First-principles data

F|Si2Ge1|H at +1% strain with 20×10¹² holes per cm²
functional: LDA (charged gate)
bandgap Stark shift: -63 meV